Simulation summary

crystal & symmetry & system & method & result \\
\hline
MnSbO$_4$ & Cm, no. 8 & - & r²SCAN+U & charge-current spin polarization P$_j$ 100 % \\
ordered In$_{0.8}$Al$_{0.2}$P$_{0.4}$As$_{0.6}$ & R3m, no. 160 & - & GGA-PBEsol & Hill-averaged shear modulus G$_H$ 30.95 GPa; modulus of elasticity (Hill average) 79.73 GPa; C11 110.2 GPa; C12 42.02 GPa; C13 35.41 GPa \\
C$_{12}$H$_{15}$NO$_5$ & P2$_1$, no. 4 & - & r²SCAN+rVV10 & V$_{zz}$(N) -5.76 ×10²¹ V/m²; EFG asymmetry (N) 0.14; magnitude of the N quadrupole coupling constant 2.85 MHz; position of the highest-frequency peak in the nitrogen NQR spectrum 2.24 MHz \\
Fe$_3$O$_2$(PO$_4$)$_2$ & P2$_1$/c, no. 14 & - & r²SCAN+U & Fe rms displacement from equilibrium along a, ⟨u_a²⟩^(1/2), at 298 K 0.071 Å; rms displacement of Fe along the b axis at 298 K 0.071 Å; 298 K rms displacement ⟨u_c²⟩^(1/2) of iron atoms 0.074 Å; P rms displacement from equilibrium along a, ⟨u_a²⟩^(1/2), at 298 K 0.069 Å; rms displacement of P along the b axis at 298 K 0.065 Å; 298 K rms displacement ⟨u_c²⟩^(1/2) of phosphorus atoms 0.072 Å \\
CuCrSnSe$_4$ & Imma, no. 74 & - & r²SCAN+SOC & MAE density 0.052 MJ/m³; magneto-crystalline anisotropy energy E$_{MCA}$ 0.051 meV per magnetic atom \\
Sc$_3$Pt$_2$Zn$_9$ & Immm, no. 71 & - & r2SCAN meta-GGA & product of resistivity and electron mean free path along the least favourable axis 31.2 ×10⁻¹⁶ Ω m² \\
Ga$_2$SeS$_2$ & Imm2, no. 44 & - & r2SCAN meta-GGA & B/G 1.53; longitudinal sound velocity v$_L$ 4.06 km s⁻¹; shear wave velocity 2.40 km s⁻¹; Debye velocity 2.66 km s⁻¹; T$_{Debye}$ 279 K; theoretical minimum κ$_L$ 0.61 W/(m K) \\
Cu$_6$Au$_5$Zn & Immm, no. 71 & - & r2SCAN meta-GGA & ⟨ε$_2$^inter⟩ (800–2500 nm) 14 \\
LiSbS$_2$ & R$\bar{3}$, no. 148 & (10$\bar{1}$1) surface plane, Sb-terminated, with S beneath, from the bulk band edges & r2SCAN meta-GGA & E$_{vac}$ − E$_{CBM}$ 3.9 eV \\
CsRbAuP & P2$_1$/m, no. 11 & - & r²SCAN+rVV10 & energy above the hull (EAH) 3 meV per atom; atomization energy per atom 2.81 eV per atom; theoretical density 5.78 g/cm3; formation enthalpy with spin-orbit coupling -0.568 eV per atom \\
Ta4CuB & P4/mcc & - & r2SCAN meta-GGA & plasma frequency 3.58 eV; √⟨v_F²⟩ 3.76 ×10⁵ m/s; ρ$_0$ × λ 15.6 ×10⁻¹⁶ Ω m²; lowest Drude plasma frequency 2.74 eV; highest plasma frequency ω$_p$ in any direction 4.84 eV; figure of merit ρλ along the optimal transport axis 9.38 ×10⁻¹⁶ Ω m² \\
TlYSe2 & R-3m & at 300 K & r²SCAN+rVV10 & frequency ω at which the normalized cumulative κ$_L$ of 100 nm grains reaches 50% 69 cm^-1; frequency ω at which the normalized cumulative κ$_L$ of 100 nm grains reaches 90% 176 cm^-1 \\